First-principles data

Formula  Symmetry  Theory  Remark  Pugh's ratio B/G  Compressional wave velocity [km/s]  Transverse speed of sound [km/s]  Debye velocity [km/s]  Debye temperature [K]  Minimal lattice thermal conductivity (k_min) [W/(m K)]
GaNTa2  P6_3/mmc, no. 194  r²SCAN  metallic, and in good metals electrons carry most of the heat  2.12  5.30  2.85  3.18  397  1.1